DFT results

crystal	space group	method	result
Bi10Ca2O17	Cm, no. 8	r2SCAN+rVV10	density 7.96 g/cm³
UEr4C4	I4/m, no. 87	r2SCAN	width of the photon-energy interval showing hyperbolic behaviour 0.10 eV; C* 2; lightness in CIE L*a*b* colour space 68; CIE a* -1; b* component in CIE L*a*b* color space -1; minimum plasma energy over polarizations 1.37 eV
Ca3Th2PuAs6	C2/m	r2SCAN+rVV10	convex hull distance ΔE_hull 10 meV/atom; cohesion energy 4.95 eV per atom; density 6.61 g/cm³; formation energy with SOC -1.510 eV per atom
C4H4ClCuN2S	P-1, no. 2	r2SCAN+rVV10	convex hull distance ΔE_hull 239 meV/atom; cohesion energy 4.62 eV per atom; density 2.30 g/cm³